When GaAlN2 [#166] is calculated with DFT (PBEsol), the entropy at 298.15 K is 58.80 J/(mol K).

When In3GaP4 [#215] is calculated with PET-OMAD-S (machine-learned potential), the mean linear thermal expansion coefficient at 300 K is 4.260 10⁻⁶/K, the mean Grüneisen parameter at 300 K is 0.554, the heat capacity at constant pressure at 300 K is 180.40 J/(mol K) and the entropy at 298.15 K is 249.92 J/(mol K).

We ran a learned potential, harmonic, on a structure that the potential relaxed and DFT didn't on Ta2Ni2H3 [#8] (element: H) and found that its ratio of the lowest phonon gap's upper edge to its lower (1 if there is no gap) by a learned potential is 1.08, its zero-point energy by a learned potential is 122.9 meV per atom, its vibrational entropy at 298 K by a learned potential is 143.5 J/(mol K), its mean frequency of H's vibrations by a learned potential is 1333 cm⁻¹ and its root-mean-square displacement of H along one axis at 298 K by a learned potential is 0.126 Å.

When Tl5Zn2F13 [#65] is calculated with PET-MAD, harmonic, on a structure that the potential relaxed and DFT didn't, the ratio of the lowest phonon gap's upper edge to its lower (1 if there is no gap) by a learned potential is 1, the zero-point energy by a learned potential is 35.3 meV per atom and the vibrational entropy at 298 K by a learned potential is 678 J/(mol K).

When Ti6CuAgN2 [Pmmn] is calculated with PET-MAD, harmonic (on a structure that the potential relaxed and DFT didn't), the ratio of the lowest phonon gap's upper edge to its lower (1 if there is no gap) by a learned potential is 1.08, the zero-point energy by a learned potential is 51.1 meV per atom, the vibrational entropy at 298 K by a learned potential is 240 J/(mol K) and the harmonic heat capacity at 298 K by a learned potential is 211 J/(mol K).

When Ca2PbMoO6 [#7] is calculated with a learned potential, harmonic, at constant volume, on a structure that the potential relaxed and DFT didn't, the harmonic heat capacity at 298 K by a learned potential is 199 J/(mol K).

We ran PBEsol, harmonic on Li5BiS4 [R-3m] and found that its ratio of the lowest phonon gap's upper edge to its lower (1 if there is no gap) by PBEsol is 1, its zero-point energy by PBEsol is 48.2 meV per atom, its vibrational entropy at 298 K by PBEsol is 246 J/(mol K) and its harmonic heat capacity at 298 K by PBEsol is 216 J/(mol K).

We ran DFT (PBEsol) on Ge2Sn [#141] and found that its lowest optical phonon at the zone centre (negative if imaginary) is 48.75 cm⁻¹, its mean linear thermal expansion coefficient at 300 K is 5.355 10⁻⁶/K, its mean Grüneisen parameter at 300 K is 0.611, its heat capacity at constant pressure at 300 K is 71.10 J/(mol K) and its entropy at 298.15 K is 112.11 J/(mol K).

We ran r2SCAN, harmonic, at constant volume on WTeO6 [P21/c] (element: Te) and found that its harmonic heat capacity at 298 K by r2SCAN is 144.0 J/(mol K).

We ran DFT (LDA) on wurtzite aluminum nitride (AlN) and found that its mean linear thermal expansion coefficient at 300 K is 2.738 10⁻⁶/K, its mean Grüneisen parameter at 300 K is 0.713, its heat capacity at constant pressure at 300 K is 30.08 J/(mol K) and its entropy at 298.15 K is 20.26 J/(mol K). In the lab, it shows a linear thermal expansion coefficient of 4 10⁻⁶/K (hexagonal, single crystal, whisker), a heat capacity of 30.26 J/(mol K) (ceramic, 300 K) and a standard entropy of 20.2 J/(mol K) (single crystal, 298 K).

We ran PBEsol, quasi-harmonic to first order, at constant pressure on Hf3AlN [#63] and found that its heat capacity at constant pressure at 300 K by PBEsol is 112.0 J/(mol K). In the lab, Hf3AlN (phase not stated) shows a heat capacity of 124 J/(mol K) (ceramic, 298 K).

When barium hexathiohypodiphosphate (Ba2P2S6) [#14] is calculated with PBEsol, harmonic, the ratio of the lowest phonon gap's upper edge to its lower (1 if there is no gap) by PBEsol is 1.08, the zero-point energy by PBEsol is 43.4 meV per atom, the vibrational entropy at 298 K by PBEsol is 311 J/(mol K) and the harmonic heat capacity at 298 K by PBEsol is 217 J/(mol K).